## MgSnO2 (P4mm)
DFT (LDA) results
unit-cell volume (16 atoms): 243.4 Å³
volume per atom: 15.21 Å³

## cubic titanium carbide
DFT (PBEsol) results
unit cell volume (Z = 4): 79.13 Å³
volume per atom: 9.891 Å³

## RuCu2Al3 (P4/mmm)
DFT (LDA) results
unit cell volume (6 atoms): 76.11 Å³

## hafnium silicate (HfSiO4) (I-4m2)
DFT (PBE) results
volume of the unit cell: 138.1 Å³
number of formula units Z: 2
volume per atom: 11.50 Å³

## PtAu2Zn3 (P4/mmm)
hybrid DFT (HSE06) results
conventional cell volume (Z = 1): 92.34 Å³

## HgSnBi2 (Fm-3m)
PET-OMat-S (machine-learned potential) results
unit cell volume: 468.3 Å³
number of formula units Z: 4

## Cs2NaLi3F6 (C2)
r2SCAN+D3(BJ)-ATM results
volume of the conventional unit cell: 340.6 Å³
number of atoms in the cell: 24

## Zr(HPO4)F2 (P2)
r2SCAN+rVV10 results
cell volume (18 atoms): 205.2 Å³
volume per atom: 11.40 Å³

## NaHgAlCl6 (C2)
r2SCAN+rVV10 results
volume of the unit cell: 515.0 Å³
number of atoms in the cell: 18

## Cu (Fm-3m)
DFT (r2SCAN) results
volume of the conventional unit cell: 45.76 Å³
number of atoms in the cell: 4

## La2Pt3ZnSi4 (P-4m2)
DFT (r2SCAN) results
unit cell volume (Z = 1): 183.1 Å³

## Al2In2BiAsSb2 (Fmm2)
MACE-MPA-0 (machine-learned potential) results
unit cell volume: 1022 Å³
number of formula units Z: 4

## In5PAs4 (R3m)
SevenNet-l3i5 (machine-learned potential) results
cell volume V (hexagonal axes, 30 atoms): 870.4 Å³

## HfZr3Ta4N4 (I4mm)
MACE-MPA-0 (machine-learned potential) results
unit cell volume: 340.5 Å³
number of formula units Z: 2

## SrSnZr2O6 (R3)
hybrid DFT (HSE06) results
volume of the conventional unit cell (hexagonal axes): 480.7 Å³
number of formula units Z: 3

## FeAlTa2O8 (P2/m)
r2SCAN+U results
unit cell volume (Z = 1): 128.9 Å³

## SbFeO3 (R3c)
MACE-MPA-0 (machine-learned potential) results
conventional cell volume (hexagonal axes): 415.6 Å³
number of atoms in the cell: 30

## Ag3Ta4O12 (Im-3)
DFT (r2SCAN) results
unit cell volume: 471.2 Å³
number of formula units Z: 2
volume per atom: 12.40 Å³

## YFe2Ge2 (I4/mmm)
DFT (PBEsol) results
unit cell volume (10 atoms): 154.8 Å³

## Sc4PSb3 (Cmmm)
mBEEF results
unit-cell volume: 376.6 Å³
number of formula units Z: 2

## multilayer Ti2CO2 MXene
r2SCAN+rVV10 results
volume of the conventional unit cell: 53.90 Å³
number of atoms in the cell: 5

## AuSiAs (Pca21)
DFT (r2SCAN) results
cell volume: 277.1 Å³
number of formula units Z: 4

## HfNbMo14 (Cmmm)
DFT (r2SCAN) results
unit cell volume (Z = 2): 513.3 Å³

## titanium nitride (TiN) (P-62m)
hybrid DFT (HSE06) results
volume of the unit cell (Z = 3): 61.78 Å³

## C5H7N3O3 (P21/c)
r2SCAN+rVV10 results
unit cell volume: 650.2 Å³
number of formula units Z: 4

## InGa3Sb2As2 (Amm2)
DFT (PBE) results
cell volume V: 453.4 Å³
number of formula units Z: 2

## CdSnO3 (R3c)
PET-OMat-S (machine-learned potential) results
unit cell volume (hexagonal axes): 389.2 Å³
number of formula units Z: 6

## Ag2HgSiS2Te2 (Aem2)
DFT (PBEsol) results
volume of the conventional unit cell: 854.8 Å³
number of formula units Z: 4
volume per atom: 26.71 Å³

## ScMoGe (Pnma)
DFT (r2SCAN) results
volume of the conventional unit cell (12 atoms): 209.6 Å³

## Zn3S2Te (P3m1)
WC results
cell volume V (6 atoms): 132.2 Å³

## Ga3N2Sb (P63mc)
DFT (PBEsol) results
unit cell volume: 192.3 Å³
number of atoms in the cell: 12
volume per atom: 16.02 Å³

## cubic CsPbCl3 (Pm-3m)
rVV10 results
unit cell volume (Z = 1): 182.8 Å³